First-principles data

1. CuF3 (C2/m), sheet, 1 layer: r2SCAN+D4 cleavage energy 0.2 J m-2
2. Hf2O (Pnnm): r2SCAN Hf 5d electron count per atom (filled states) 2.8, mean energy of the filled hafnium 5d states measured from the Fermi level -2.36 eV, O 2p electron count per atom (filled states) 4.8, mean energy of the filled oxygen 2p states measured from the Fermi level -7.44 eV
3. Fm-3m CdO(100) on P63mc ZnO(10-10): r2SCAN+rVV10 work of separation 1.32 J m-2, shortest interfacial contact distance 2.07 angstrom, interface dipole Δ -1.36 eV
4. Ba2MgS2Cl2 (I4/mmm): r2SCAN (remark: doubtful: two programs disagree under PBEsol) ne − no -0.058
5. orthorhombic Ta₂Mn₂₁C₆ (Fmm2, No. 42): r2SCAN net magnetization 1.05 T, spin polarization at EF 8 %
6. hexagonal BaAl(BO₃)F₂ (P6̄2c, No. 190), vacant aluminum site: r2SCAN with HSE06 band edges E(+/2+) - E_VBM 0.96 eV, E_CBM - E(+/2+) 7.35 eV
7. ZrNi₃(0001) grown on YAg(110), fit 3: r2SCAN+rVV10 work of separation 3.08 J m-2, shortest interfacial contact distance 2.53 angstrom, Φ(ZrNi₃) − Φ(YAg) 1.30 eV
8. tetragonal Zr₂MnPd (P4/mmm, No. 123): r2SCAN ωp 4.49 eV, vF,rms 4.90 ×10⁵ m/s, product of resistivity and mean free path 12.7 ×10⁻¹⁶ Ω m², lowest plasma frequency ωp 3.87 eV, largest principal value of ωp 4.76 eV, resistivity scaling figure of merit ρλ for the best axis 11.2 ×10⁻¹⁶ Ω m²
9. rhombohedral Zr₂Cu₂Zn₁₅ (R3̄m, No. 166): r2SCAN main component Vzz of the EFG tensor at Zr -0.55 ×10²¹ V/m², (Vxx − Vyy)/Vzz at the Zr site 0.00, Zr quadrupolar coupling magnitude 2.36 MHz, position of the highest-frequency peak in the zirconium NQR spectrum 0.708 MHz, main component Vzz of the EFG tensor at Cu -2.25 ×10²¹ V/m², (Vxx − Vyy)/Vzz at the Cu site 0.00
10. BiNbO4 (C2/c), -1.5% biaxial strain in the (010) plane: HSE06 first-shell O bond distance (max.) 1.915 angstrom, out-of-plane strain ε⊥ for the (010) orientation 1.403 %
11. CsPmGeBr6 (P312): r2SCAN+rVV10 formation energy from the elements -1.6 eV/atom
12. orthorhombic ordered Mg₀.₅Cd₀.₅S₀.₇₅Te₀.₂₅ (Cmmm, No. 65), neutral vacant sulfur site (next to 2 Cd and 4 Mg), pure-element reservoirs, 32-atom supercell: PBEsol formation energy 2.6 eV